First-principles data

| crystal | symmetry | system | theory | mean IS (vs. InSb) [mm/s] |
|---|---|---|---|---|
| La6Sb5As | C2/m | 121Sb Mössbauer spectrum | r2SCAN+rVV10 | 1.03 |
| rhombohedral Co3FeSb12 | R-3 | antimony-121 Mössbauer spectra | DFT (r2SCAN) | -0.64 |